Calculated properties

Q: What does DFT (r2SCAN) give for BaIn2O4 in P21/m?
A: The percentage change in lattice constant a for a volume change of 1% is 0.27, the relative change in lattice constant b (%) for a volume expansion of 1% is 0.39 and the Δc/c (%) per 1% ΔV/V is 0.34.

Q: What does DFT (r2SCAN) give for Cu$_3$PS$_4$ in I$\bar{4}$2m?
A: The percentage change in lattice constant a for a volume change of 1% is 0.34 and the Δc/c (%) per 1% ΔV/V is 0.32.

Q: What does DFT (r2SCAN) give for NaBaPdH$_3$ in P6$_3$/mmc?
A: The percentage change in lattice constant a for a volume change of 1% is 0.33 and the Δc/c (%) per 1% ΔV/V is 0.34.

Task: estimate the DFT (r2SCAN) result for Ba3InCl3F6 in P63/m.
Answer: percentage change in lattice constant a for a volume change of 1% 0.37 and Δc/c (%) per 1% ΔV/V 0.26

Task: estimate the DFT (r2SCAN) result for Fe$_4$CoB$_2$P in I4/mcm.
Answer: percentage change in lattice constant a for a volume change of 1% 0.32 and Δc/c (%) per 1% ΔV/V 0.36

Task: estimate the DFT (r2SCAN) result for La$_2$MoO$_6$ in I4$_1$/acd.
Answer: percentage change in lattice constant a for a volume change of 1% 0.39 and Δc/c (%) per 1% ΔV/V 0.23

Q: What does r²SCAN+U give for Ca5VO6 in C2/m?
A: The percentage change in lattice constant a for a volume change of 1% is 0.33, the relative change in lattice constant b (%) for a volume expansion of 1% is 0.34 and the Δc/c (%) per 1% ΔV/V is 0.33.

Task: estimate the DFT (r2SCAN) result for L10 MnGa in P4/mmm.
Answer: percentage change in lattice constant a for a volume change of 1% 0.31 and Δc/c (%) per 1% ΔV/V 0.38

Q: What does DFT (r2SCAN) give for Sr$_2$Ru$_3$O$_{10}$ in P$\bar{1}$?
A: The percentage change in lattice constant a for a volume change of 1% is 0.08, the relative change in lattice constant b (%) for a volume expansion of 1% is 1.23 and the Δc/c (%) per 1% ΔV/V is 0.16.

Task: estimate the DFT (r2SCAN) result for double perovskite Ca$_2$MgTeO$_6$.
Answer: percentage change in lattice constant a for a volume change of 1% 0.31, relative change in lattice constant b (%) for a volume expansion of 1% 0.34 and Δc/c (%) per 1% ΔV/V 0.34

Q: What does DFT (r2SCAN) give for shandite-type Pd$_3$Tl$_2$S$_2$?
A: The percentage change in lattice constant a for a volume change of 1% is 0.33 and the Δc/c (%) per 1% ΔV/V is 0.34.

Q: What does DFT (r2SCAN) give for Co$_8$Ir in I4/mmm?
A: The percentage change in lattice constant a for a volume change of 1% is 0.30 and the Δc/c (%) per 1% ΔV/V is 0.40.

Task: estimate the r²SCAN+rVV10 result for As4Se2S3 in C2/c.
Answer: percentage change in lattice constant a for a volume change of 1% 0.24, relative change in lattice constant b (%) for a volume expansion of 1% 0.38 and Δc/c (%) per 1% ΔV/V 0.32

Q: What does DFT (r2SCAN) give for PrMn2Si2 in I4/mmm?
A: The percentage change in lattice constant a for a volume change of 1% is 0.32 and the Δc/c (%) per 1% ΔV/V is 0.36.

Q: What does DFT (r2SCAN) give for Ni8Ir in I4/mmm?
A: The percentage change in lattice constant a for a volume change of 1% is 0.34 and the Δc/c (%) per 1% ΔV/V is 0.33.

Q: What does DFT (r2SCAN) give for ZrSnO4 in Cmmm?
A: The percentage change in lattice constant a for a volume change of 1% is 0.40, the relative change in lattice constant b (%) for a volume expansion of 1% is 0.40 and the Δc/c (%) per 1% ΔV/V is 0.19.